{"compound": "neodymium protactinium oxide (NdPaO₄)", "space_group": "R3̄m, rhombohedral", "method": "r2SCANh", "cell volume V (hexagonal axes) [Å³]": 246.2, "number of formula units Z": 3}
{"compound": "gallium aluminum antimonide (GaAl₂Sb₃)", "space_group": "Imm2, orthorhombic", "method": "SCAN+rVV10", "cell volume V [Å³]": 347.9, "number of formula units Z": 2, "volume per atom [Å³]": 28.99}
{"compound": "MgZn₂SbS₄", "space_group": "I4̄2m, tetragonal", "method": "vdW-DF3-opt1", "cell volume V (16 atoms) [Å³]": 364.7, "volume per atom [Å³]": 22.79}
{"compound": "intermetallic Ta₂Co₁₂AlGa", "space_group": "I4/mmm, tetragonal", "method": "DFT-PBEsol", "cell volume V [Å³]": 361.5, "number of atoms in the cell": 32}
{"compound": "barium zirconium oxide (BaZr₄O₉)", "space_group": "Pmmn, orthorhombic", "method": "DFT-PBEsol", "cell volume V [Å³]": 431.3, "number of formula units Z": 2, "volume per atom [Å³]": 15.40}
{"compound": "silver titanium oxide (Ag₂TiO₃)", "space_group": "C2/m, monoclinic", "method": "DFT-HSE06", "cell volume V (Z = 4) [Å³]": 319.4, "volume per atom [Å³]": 13.31}
{"compound": "tetragonal rutile SnO₂", "method": "CHGNet 0.3.0 (machine-learned potential)", "cell volume V (6 atoms) [Å³]": 75.56}
{"compound": "PbCdSSe", "space_group": "R3m, rhombohedral", "method": "DFT (LDA)", "cell volume V (hexagonal axes, Z = 3) [Å³]": 280.4}
{"compound": "magnesium zirconium nitride (MgZr₃N)", "space_group": "Pm3̄m, cubic", "method": "PET-OMAD-S (machine-learned potential)", "cell volume V [Å³]": 89.52, "number of atoms in the cell": 5, "volume per atom [Å³]": 17.90}
{"compound": "Ag3VO4", "space_group": "I-42m", "method": "DFT-PBE", "cell volume V [Å³]": 252.2, "number of atoms in the cell": 16, "volume per atom [Å³]": 15.76}
{"compound": "intermetallic SrRhAl", "space_group": "Pnma, orthorhombic", "method": "DFT-r2SCAN", "cell volume V [Å³]": 266.5, "number of atoms in the cell": 12, "volume per atom [Å³]": 22.21}
{"compound": "KCaCO₃F", "space_group": "P6̄m2, hexagonal", "method": "WC", "cell volume V [Å³]": 98.96, "number of formula units Z": 1}
{"compound": "NaCl-type HgS", "method": "DFT-r2SCAN", "cell volume V (8 atoms) [Å³]": 169.3, "volume per atom [Å³]": 21.16}
{"compound": "copper mercury selenide (CuHg₃Se₄)", "space_group": "I4̄2m, tetragonal", "method": "DFT-r2SCAN", "cell volume V [Å³]": 429.0, "number of formula units Z": 2, "volume per atom [Å³]": 26.81}
{"compound": "Hf₂N₂Se", "space_group": "P6₃/mmc, hexagonal", "method": "DFT-PBEsol", "cell volume V [Å³]": 146.4, "number of formula units Z": 2, "volume per atom [Å³]": 14.64}
{"compound": "intermetallic ZrCuAg₂", "space_group": "I4/mmm, tetragonal", "method": "DFT-PBEsol", "cell volume V [Å³]": 133.4, "number of formula units Z": 2, "volume per atom [Å³]": 16.68}
{"compound": "CuIn₂AsSe₂", "space_group": "I4̄m2, tetragonal", "method": "r2SCAN+D4", "cell volume V (12 atoms) [Å³]": 307.2}
{"compound": "intermetallic HfV₃", "space_group": "P4/nmm, tetragonal", "method": "DFT-r2SCAN", "cell volume V (8 atoms) [Å³]": 123.7}
{"compound": "TaRh6In5", "space_group": "P2/m", "method": "DFT-r2SCAN", "cell volume V (Z = 1) [Å³]": 196.6}
{"compound": "potassium rubidium yttrium iodide (K₂RbYI₆)", "space_group": "R3, rhombohedral", "method": "DFT-PBEsol", "cell volume V (hexagonal axes, Z = 3) [Å³]": 1427}
{"compound": "Ta₃CP", "space_group": "Cmcm, orthorhombic", "method": "DFT-r2SCAN", "cell volume V (Z = 4) [Å³]": 277.6}
{"compound": "GaAlAsSb", "space_group": "Pmm2, orthorhombic", "method": "DFT (LDA)", "cell volume V [Å³]": 100.4, "number of formula units Z": 1}
{"compound": "cesium gold selenide (CsAuSe)", "space_group": "Cmcm, orthorhombic", "method": "DFT-PBEsol", "cell volume V (12 atoms) [Å³]": 424.3}
{"compound": "YHfFe₂CGe₂", "space_group": "Cm, monoclinic", "method": "DFT-PBEsol", "cell volume V (Z = 2) [Å³]": 203.9}
{"compound": "manganese cobalt silicide (MnCoSi)", "space_group": "P6̄2m, hexagonal", "method": "DFT-PBEsol", "cell volume V [Å³]": 103.2, "number of formula units Z": 3}
{"compound": "epsilon-FeSi", "method": "DFT (LDA)", "cell volume V [Å³]": 83.86, "number of atoms in the cell": 8}
{"compound": "Zn₂Te₃I₄", "space_group": "P3̄m1, trigonal", "method": "r2SCAN+D4", "cell volume V (9 atoms) [Å³]": 301.2, "volume per atom [Å³]": 33.47}
{"compound": "Al₂Sn₂Se₃S", "space_group": "Fmm2, orthorhombic", "method": "DFT-HSE06", "cell volume V [Å³]": 828.7, "number of atoms in the cell": 32, "volume per atom [Å³]": 25.90}
{"compound": "Mg₂BeCd₂HgS₆", "space_group": "Pm, monoclinic", "method": "DFT-r2SCAN", "cell volume V [Å³]": 269.6, "number of formula units Z": 1}
{"compound": "Zn₄SeS₃", "space_group": "Cm, monoclinic", "method": "PET-MAD-S 1.6 (machine-learned potential)", "cell volume V [Å³]": 325.4, "number of formula units Z": 2, "volume per atom [Å³]": 20.34}
{"compound": "Ti₅HfCN₅", "space_group": "P3m1, trigonal", "method": "SevenNet-0 (machine-learned potential)", "cell volume V [Å³]": 120.7, "number of formula units Z": 1, "volume per atom [Å³]": 10.06}
{"compound": "nickel tin antimonide (NiSnSb)", "space_group": "Pmn2₁, orthorhombic", "method": "DFT-r2SCAN", "cell volume V [Å³]": 124.9, "number of formula units Z": 2}